* Fe2(PO4)Cl in C2/c: r2SCAN+U formation energy from the elements -1.99 eV/atom
* NOCl in P21/c: r2SCAN+rVV10 formation energy from the elements -0.07 eV/atom
* monoclinic Zn2Cr2O7 in #15: r2SCAN+U formation energy from the elements -1.71 eV/atom
* CaRuAl2 in P4/mmm: SCAN formation energy from the elements -0.56 eV/atom
* trigonal Zr3S2Se4 in #164: TM (remark: doubtful: it includes the strain energy of another functional's geometry) formation energy from the elements -1.49 eV/atom
* orthorhombic ZrSc2Pt3Zn3 in #38: LDA formation energy from the elements -0.89 eV/atom
* tetragonal In5NP4 in #82: SCAN (remark: doubtful: it includes the strain energy of another functional's geometry) formation energy from the elements -0.24 eV/atom
* monoclinic Y2OIBr in #12: MACE-MPA-0 (machine-learned potential) (remark: doubtful: it includes the strain energy of another functional's geometry) formation energy from the elements -2.22 eV/atom
* cubic ordered Mg0.5Cd0.5In2O4 in #216: r2SCAN+rVV10 formation energy from the elements -1.96 eV/atom
* U2Ni3Si6 in Cmmm: r²SCAN formation energy from the elements -0.59 eV/atom
* hexagonal BaPdBi in #187: r2SCAN+rVV10 formation energy from the elements -0.84 eV/atom
* trigonal ordered Ba0.5Ca0.5HgAl in #164: PBEsol formation energy from the elements -0.45 eV/atom
* cubic TaAlPt4 in #216: MACE-MPA-0 (machine-learned potential) formation energy from the elements -0.20 eV/atom
* Sr6RhPd2 in P21/c: r²SCAN formation energy from the elements -0.34 eV/atom
* monoclinic Ba6RhIr in #12: r2SCAN+rVV10 formation energy from the elements -0.17 eV/atom
* tetragonal MgYLa2O in #123: MACE-MPA-0 (machine-learned potential) formation energy from the elements -1.25 eV/atom
* orthorhombic AuSbS3 in #36: HSE06+D3(BJ) formation energy from the elements -0.17 eV/atom
* L21 Rh2MnGe: r2SCAN+rVV10 formation energy from the elements -0.60 eV/atom
* tetragonal VZnGa2 in #119: HSE06 (remark: doubtful: it includes the strain energy of another functional's geometry) formation energy from the elements -0.14 eV/atom
* C14 Laves phase TiCr2: HSE06+D3 formation energy from the elements 0.54 eV/atom
* orthorhombic Mo2NiB4 in #71: r²SCAN formation energy from the elements -0.17 eV/atom
* tetragonal cesium lead bromide (CsPbBr3) in #140: PBEsol formation energy from the elements -1.42 eV/atom
* RbCaCuCl4 in P21/m: r2SCAN+rVV10 formation energy from the elements -2.03 eV/atom
* LiTaOsSn in F-43m: r²SCAN formation energy from the elements -0.34 eV/atom
* monoclinic gadolinium dicarbide (GdC2) in #15: PET-OMat-S (machine-learned potential) formation energy from the elements -0.28 eV/atom [measured: GdC2 (I4/mmm): formation enthalpy = -25 kcal/mol, or -0.361 eV/atom (298 K)]
* monoclinic La3H2FCl6 in #8: rVV10 formation energy from the elements -2.41 eV/atom
* monoclinic yttrium zirconate (Y2Zr2O7) in #4: r²SCAN formation energy from the elements -3.76 eV/atom [measured: Y2Zr2O7 (Fm-3m): formation enthalpy = -985.18 kcal/mol (298 K)]
* cubic HfNiCuIn in #216: PET-OMat-S (machine-learned potential) formation energy from the elements -0.31 eV/atom
* NaSc(CN2)2 in Pbcn: r²SCAN formation energy from the elements -0.84 eV/atom
* rhombohedral Ca3Pt8In in #160: r²SCAN formation energy from the elements -0.89 eV/atom
* BaMg5Pd2 in Immm: r²SCAN formation energy from the elements -0.41 eV/atom
* monoclinic Co3Pt7 in #12: r²SCAN formation energy from the elements -0.12 eV/atom